Simulation summary

compound, space group, theory, result
Lu₇YO₁₂, I2₁2₁2₁, HSE06, optical permittivity ε_opt 3.62; refractive index n 1.90; optical birefringence 0.002; normal-incidence reflectance below the band gap 0.097; αe 31.2 Å³ per formula unit
AgMg₃(CO₃)₄, C2, r2SCAN, elastic stiffness constant C44 37.8 GPa; elastic stiffness constant C55 64.6 GPa; elastic stiffness constant C66 74.9 GPa; elastic stiffness constant C15 -21.5 GPa; elastic stiffness constant C25 -12.7 GPa; elastic stiffness constant C35 -40.5 GPa